At the GW (G0W0 from HSE06) level, Mg2C (Fm-3m) shows a calculated maximum gap around the Fermi energy of 1.259 eV and a calculated ε(lowest unoccupied) − ε(highest occupied) of 1.259 eV.
According to r2SCAN with HSE06 band edges, the point defect F(O) in double perovskite Sr2YSbO6 (4e site at (0.19, 0.02, 0.27), most favorable growth conditions for the defect) has a formation energy for E_F in the middle of the band gap of 0.67 eV.
According to r²SCAN, YBi3Mo2O12 (C2/c) has an occupation n_4d per Mo atom of 3.4, an occupied Mo 4d band centre relative to the VBM of -4.25 eV, an occupation n_2p per O atom of 4.9 and an occupied O 2p band centre relative to the VBM of -2.44 eV.
At the r²SCAN level, Sc6IrGa2 (No. 71) shows a calculated E_g of 0.00 eV.
At the r²SCAN level, Ag2Zn2Ga (No. 15) shows an electronic DOS at the Fermi energy of 0.23 per eV per atom.
According to r2SCAN+rVV10 with HSE06 band edges, the rhombohedral RbNdS2(0001)/trigonal SnS2(0001) heterojunction (remark: 4f levels left out) has a valence band step from SnS2 to RbNdS2 of 1.75 eV and a conduction band step from SnS2 to RbNdS2 of 2.54 eV.
According to r²SCAN, Sr6La2Al5Ta3O24 (R-3m) has an in-plane electron effective mass m*_ab of 1.2 m_e and an electron m* (∥ c) of 2.8 m_e.
According to r²SCAN, CaLa2Zn4Si4 (No. 71) has a G of 55.1 GPa, a Young's modulus E of 134 GPa, a Poisson's coefficient ν of 0.22, a density of 5.17 g cm⁻³, a K of 79.1 GPa and a universal anisotropy index (5G_V/G_R + K_V/K_R − 6) of 0.24.